First-principles data

Within PBE0@PBE, spinel cadmium aluminate is found to have a calculated minimum direct band gap of 5.134 eV.
orthorhombic NiCoSi₂ in Pmc2₁, no. 26 (-0.8% equibiaxial strain in (001)) was studied in GGA-PBEsol, where its mean density of states in a window of roughly ±0.2 eV centred on EF equals 0.338 states/eV per atom, its strain energy equals 1.395 meV/atom and its avg. in-plane stress (+ = tension) equals -2.169 GPa.
Within r²SCAN+rVV10, tetragonal TiThBr₄Cl₄ in I4̄, no. 82 is found to have a V/N of 31 Å³ per atom.
rhombohedral CuIr₃Tm₂ in R3̄m, no. 166 was studied in GGA-PBEsol, where its mass density equals 16.30 g/cm³ and its electronic density of states at the Fermi level N(EF) equals 0.73 per eV per atom.
Within GGA-PBEsol, TiRu3O8 in P2/m is found to have a unit-cell parameter a of 4.526 Å, a length of lattice vector b of 3.051 Å, a lattice parameter c of 8.989 Å, a mass density of 6.409 g/cm³, an average nearest-neighbor distance of 1.942 Å and a lattice parameter β (conventional cell) of 90.01 deg.
rhombohedral Li₂ZrC₃N₆ in R3̄c, no. 167 was studied in r²SCAN+D4, where its V/N equals 11 Å³ per atom.
β-Sn in I41/amd (+1.5% biaxial strain in the (001) plane) was studied in r²SCAN, where its frequency of the lowest Γ-point optical mode (negative values denote imaginary frequencies) equals 44.94 cm⁻¹.
Within r²SCAN, tetragonal Tl₂RbF₇ in I4/mmm, no. 139 is found to have a formation energy per atom of -2.2 eV atom⁻¹.